DFT results

Q: What does r2SCAN meta-GGA give for CoNi2Pd6 [Fmmm]?
A: The energy above hull is 4 meV/atom, the cohesive energy is 4.31 eV/atom, the states at Fermi level is 0.79 per eV per atom, the unenhanced Sommerfeld coefficient is 16.83 mJ/(mol K²) and the density is 10.97 g/cm³.

Q: What does r2SCAN+rVV10 give for K2UZr2Te6 [C2/m, #12]?
A: The energy above hull is 25 meV/atom, the cohesive energy is 4.32 eV/atom, the states at Fermi level is 0.34 per eV per atom, the unenhanced Sommerfeld coefficient is 8.9 mJ/(mol K²), the density is 5.43 g/cm³ and the formation energy with spin-orbit coupling is -1.145 eV/atom.

Q: What does r2SCAN meta-GGA give for CuGaAlO4 [P4_122, #91]?
A: The vibrational entropy (50 K) is 3.5 J/(mol K), the vibrational entropy (100 K) is 20.3 J/(mol K), the vibrational entropy (200 K) is 66.5 J/(mol K), the vibrational entropy (298 K) is 110.6 J/(mol K), the vibrational entropy (600 K) is 212.1 J/(mol K) and the vibrational entropy (1000 K) is 296.1 J/(mol K).

Task: estimate the r2SCAN, quasi-harmonic to first order, at constant pressure, with the electrons' part, if any result for SrIr6B4 [P6/mmm].
Answer: heat capacity at constant pressure at 300 K by r2SCAN 233 J/(mol K)

Q: What does r2SCAN meta-GGA give for BaPtSi3 [I4mm, #107]?
A: The energy above hull is 14 meV/atom, the cohesive energy is 4.99 eV/atom, the states at Fermi level is 0.33 per eV per atom, the unenhanced Sommerfeld coefficient is 3.85 mJ/(mol K²), the density is 7.01 g/cm³ and the formation energy with spin-orbit coupling is -0.639 eV/atom.
Measurements on it find a Sommerfeld coefficient of 5.7 mJ/(mol K²) (BaNiSn3 type, heat capacity).

Q: What does r2SCAN meta-GGA give for Sr4CaMn2O6S2 [P-4m2, #115]?
A: The energy above hull is 93 meV/atom, the cohesive energy is 5.15 eV/atom, the states at Fermi level is 0.12 per eV per atom, the unenhanced Sommerfeld coefficient is 4.3 mJ/(mol K²) and the density is 4.36 g/cm³.

Q: What does PBEsol+DMFT give for YFe3Ni2 [P6/mmm, #191]?
A: The electronic heat capacity coefficient γ is 69.78 mJ/(mol K²).

Q: What does r2SCAN+rVV10 give for BiAlSe2 [R-3m]?
A: The energy above hull is 71 meV/atom, the cohesive energy is 3.60 eV/atom, the states at Fermi level is 0.12 per eV per atom, the unenhanced Sommerfeld coefficient is 1.16 mJ/(mol K²), the density is 6.59 g/cm³ and the formation energy with spin-orbit coupling is -0.663 eV/atom.

Q: What does r2SCAN meta-GGA give for Cu5Ag [P4/mmm, #123]?
A: The energy above hull is 61 meV/atom, the cohesive energy is 3.66 eV/atom, the states at Fermi level is 0.29 per eV per atom, the unenhanced Sommerfeld coefficient is 4.08 mJ/(mol K²) and the density is 9.46 g/cm³.

Q: What does PBEsol+DMFT give for Zr2RuPt3Si4 [P-4m2, #115] (pressurized to 20 GPa)?
A: The electronic heat capacity coefficient γ is 7.52 mJ/(mol K²).

Q: What does r2SCAN meta-GGA give for Sr2IrCuAl4 [Amm2, #38]?
A: The energy above hull is 4 meV/atom, the cohesive energy is 4.15 eV/atom, the states at Fermi level is 0.45 per eV per atom, the unenhanced Sommerfeld coefficient is 8.48 mJ/(mol K²), the density is 5.13 g/cm³ and the formation energy with spin-orbit coupling is -0.520 eV/atom.

Q: What does r2SCAN+rVV10 give for La5Te5S2 [C2/m, #12]?
A: The energy above hull is 41 meV/atom, the cohesive energy is 5.35 eV/atom, the states at Fermi level is 0.18 per eV per atom, the unenhanced Sommerfeld coefficient is 5.2 mJ/(mol K²), the density is 5.82 g/cm³ and the formation energy with spin-orbit coupling is -2.031 eV/atom.

Q: What does r2SCAN meta-GGA give for CuRhSnS4 [Imma, #74]?
A: The isochoric heat capacity (50 K) is 32.9 J/(mol K), the isochoric heat capacity (100 K) is 81.9 J/(mol K), the isochoric heat capacity (200 K) is 137.2 J/(mol K), the isochoric heat capacity (298 K) is 155.4 J/(mol K), the isochoric heat capacity (600 K) is 169.4 J/(mol K) and the isochoric heat capacity (1000 K) is 172.9 J/(mol K).

Task: estimate the r2SCAN meta-GGA result for orthorhombic OsB2 [Pmmn].
Answer: isochoric heat capacity (50 K) 6.9 J/(mol K), isochoric heat capacity (100 K) 17.7 J/(mol K), isochoric heat capacity (200 K) 34.5 J/(mol K), isochoric heat capacity (298 K) 48.3 J/(mol K), isochoric heat capacity (600 K) 66.0 J/(mol K) and isochoric heat capacity (1000 K) 71.4 J/(mol K)

Task: estimate the r2SCAN meta-GGA result for Co2Zn [C2/m, #12].
Answer: energy above hull 83 meV/atom, cohesive energy 3.60 eV/atom, states at Fermi level 0.37 per eV per atom, unenhanced Sommerfeld coefficient 2.61 mJ/(mol K²) and density 8.84 g/cm³

Task: estimate the r2SCAN meta-GGA result for ZrPdCu2 [Pmmn, #59].
Answer: energy above hull 51 meV/atom, cohesive energy 4.77 eV/atom, states at Fermi level 0.46 per eV per atom, unenhanced Sommerfeld coefficient 4.32 mJ/(mol K²) and density 9.05 g/cm³

Q: What does r2SCAN+rVV10 give for orthorhombic osmium hexafluoride (OsF6)?
A: The isochoric heat capacity (50 K) is 41.3 J/(mol K), the isochoric heat capacity (100 K) is 77.7 J/(mol K), the isochoric heat capacity (200 K) is 119.0 J/(mol K), the isochoric heat capacity (298 K) is 140.0 J/(mol K), the isochoric heat capacity (600 K) is 163.8 J/(mol K) and the isochoric heat capacity (1000 K) is 170.1 J/(mol K).

Q: What does PBEsol+DMFT give for FeSc2Si2 [P4/mbm, #127]?
A: The electronic heat capacity coefficient γ is 17.515 mJ/(mol K²).

Task: estimate the DFT (PBEsol) result for magnesium boron nitride (Mg3BN3) [P4/mmm, #123] (pressurized to 10 GPa).
Answer: entropy at 298.15 K 96.46 J/(mol K)

Task: estimate the PBEsol+DMFT result for Nb2WSi2 [P4/mbm, #127].
Answer: electronic heat capacity coefficient γ 7.270 mJ/(mol K²)

Task: estimate the r2SCAN+rVV10 result for Bi2Sn2Te5 [P-3m1, #164].
Answer: vibrational entropy (50 K) 99.0 J/(mol K), vibrational entropy (100 K) 217.8 J/(mol K), vibrational entropy (200 K) 361.8 J/(mol K), vibrational entropy (298 K) 449.1 J/(mol K), vibrational entropy (600 K) 604.8 J/(mol K) and vibrational entropy (1000 K) 719.1 J/(mol K)

Task: estimate the r2SCAN meta-GGA result for Mn4RhS8 [C2/m, #12].
Answer: energy above hull 44 meV/atom, cohesive energy 4.03 eV/atom, states at Fermi level 0.10 per eV per atom, unenhanced Sommerfeld coefficient 3.1 mJ/(mol K²) and density 4.22 g/cm³

Task: estimate the PBEsol+DMFT result for the (001) surface plane of thallium nickelate (TlNiO3) [Pnma, #62] (5.2 Å thin film).
Answer: electronic heat capacity coefficient γ 59.20 mJ/(mol K²)

Task: estimate the r2SCAN meta-GGA result for Ba5Sr2MgZn2 [P4/mbm, #127].
Answer: energy above hull 32 meV/atom, cohesive energy 1.92 eV/atom, states at Fermi level 0.83 per eV per atom, unenhanced Sommerfeld coefficient 19.5 mJ/(mol K²) and density 3.57 g/cm³

Q: What does r2SCAN meta-GGA give for Cr2Pt9Ga [P4/mmm, #123]?
A: The energy above hull is 6 meV/atom, the cohesive energy is 5.45 eV/atom, the states at Fermi level is 1.05 per eV per atom, the unenhanced Sommerfeld coefficient is 29.8 mJ/(mol K²), the density is 17.99 g/cm³ and the formation energy with spin-orbit coupling is -0.358 eV/atom.

Task: estimate the r2SCAN+rVV10 result for InTeSe3 [P2_1/m, #11].
Answer: energy above hull 63 meV/atom, cohesive energy 2.93 eV/atom, states at Fermi level 0.10 per eV per atom, unenhanced Sommerfeld coefficient 1.20 mJ/(mol K²), density 5.72 g/cm³ and formation energy with spin-orbit coupling -0.282 eV/atom

Task: estimate the r2SCAN meta-GGA result for BaMg2IrGe [P4/mmm, #123].
Answer: energy above hull 115 meV/atom, cohesive energy 3.72 eV/atom, states at Fermi level 0.42 per eV per atom, unenhanced Sommerfeld coefficient 5.00 mJ/(mol K²), density 6.07 g/cm³ and formation energy with spin-orbit coupling -0.424 eV/atom

Task: estimate the PBEsol+DMFT result for NiPS [Pca2_1, #29].
Answer: electronic heat capacity coefficient γ 6.522 mJ/(mol K²)

Q: What does PBEsol+DMFT give for Co3Ni3In2 [Fmmm, #69]?
A: The electronic heat capacity coefficient γ is 182.80 mJ/(mol K²).

Q: What does r2SCAN meta-GGA give for Ni3Al4 with 5/24 substitution of Ni atoms by Zn (remark: it fails the test of stability)?
A: The volume change on forming from the elements is -3.52 %, the heat of formation is -0.493 eV/atom and the energy above competing phases is 0.053 eV/atom.

Q: What does r2SCAN meta-GGA give for LiSr2ReN4 [P2_1/m, #11]?
A: The vibrational entropy (50 K) is 15.2 J/(mol K), the vibrational entropy (100 K) is 52.0 J/(mol K), the vibrational entropy (200 K) is 121.6 J/(mol K), the vibrational entropy (298 K) is 177.6 J/(mol K), the vibrational entropy (600 K) is 296.8 J/(mol K) and the vibrational entropy (1000 K) is 393.6 J/(mol K).

Task: estimate the PBEsol+DMFT result for NbPdSi [I4mm, #107].
Answer: electronic heat capacity coefficient γ 4.215 mJ/(mol K²)